First-principles data

We ran r2SCAN meta-GGA on ScMnPt₂ (#123) and found that its bulk modulus K is 164 GPa.

We ran r2SCAN meta-GGA on ordered Ga₀.₅Al₀.₅ (#12) and found that its average QTAIM atomic volume of Ga is 18.5 Å^3 and its average QTAIM atomic volume of Al is 14.6 Å^3.

When Li3TiF8 (Cmcm) is calculated with r2SCAN meta-GGA, the formation energy relative to the convex hull is 48 meV per atom, the energy of cohesion is 4.49 eV per atom and the crystal density is 2.71 g cm⁻³.

When Cs₄AuCuAs₂ (#12) ([100] axis strained uniaxially by +1.5%) is calculated with r2SCAN meta-GGA, the longest As–neighbour distance in the first coordination sphere is 2.509 Å and the mean ε_trans is -0.636 %.